When BaNbO2N in P4/mmm is calculated with r²SCAN, the Bader partial charge averaged over Ba sites is 1.54 e, the Bader partial charge averaged over Nb sites is 2.66 e, the Bader partial charge averaged over O sites is -1.32 e and the Bader partial charge averaged over N sites is -1.57 e.

We ran r2SCAN+rVV10 on La6SnSb5 in #12 and found that its Bader partial charge averaged over La sites is 1.56 e, its Bader partial charge averaged over Sn sites is -1.51 e and its Bader partial charge averaged over Sb sites is -1.57 e.

We ran r2SCAN+rVV10 on CsCl-type SrTe in #221 and found that its Bader partial charge averaged over Sr sites is 1.47 e and its Bader partial charge averaged over Te sites is -1.47 e.

When La4B6O15 in C2/c is calculated with r²SCAN, the Bader partial charge averaged over La sites is 2.24 e, the Bader partial charge averaged over B sites is 2.43 e and the Bader partial charge averaged over O sites is -1.57 e.

When La2Y2Si2O in I4/mmm is calculated with r²SCAN, the Bader partial charge averaged over La sites is 1.31 e, the Bader partial charge averaged over Y sites is 1.64 e, the Bader partial charge averaged over Si sites is -2.20 e and the Bader partial charge averaged over O sites is -1.51 e.

We ran r²SCAN on Y5Ru4Pt in #123 and found that its Bader partial charge averaged over Y sites is 1.55 e, its Bader partial charge averaged over Ru sites is -1.53 e and its Bader partial charge averaged over Pt sites is -1.62 e.

When Y2Pd2In in #127 is calculated with r²SCAN, the Bader partial charge averaged over Y sites is 1.68 e, the Bader partial charge averaged over Pd sites is -1.41 e and the Bader partial charge averaged over In sites is -0.55 e.

When TaW6Mo5 in #71 is calculated with r²SCAN, the Bader partial charge averaged over Ta sites is 0.71 e, the Bader partial charge averaged over W sites is -0.17 e and the Bader partial charge averaged over Mo sites is 0.07 e.

We ran r2SCAN+rVV10 on Pb3(AsO4)Br3 in #160 and found that its Bader partial charge averaged over Pb sites is 1.36 e, its Bader partial charge averaged over As sites is 2.79 e, its Bader partial charge averaged over O sites is -1.24 e and its Bader partial charge averaged over Br sites is -0.64 e.

We ran r2SCAN+rVV10 on C11H8O3 in P-1 and found that its Bader partial charge averaged over C sites is 0.27 e, its Bader partial charge averaged over H sites is 0.08 e and its Bader partial charge averaged over O sites is -1.19 e.

When ordered GaSb0.25As0.75 in #215 is calculated with r2SCAN+rVV10, the Bader partial charge averaged over Ga sites is 0.66 e, the Bader partial charge averaged over Sb sites is -0.41 e and the Bader partial charge averaged over As sites is -0.74 e.

We ran r2SCAN+rVV10 on C6H15N3O7 in C2/c and found that its Bader partial charge averaged over C sites is 0.66 e, its Bader partial charge averaged over H sites is 0.29 e, its Bader partial charge averaged over O sites is -0.97 e and its Bader partial charge averaged over N sites is -0.48 e.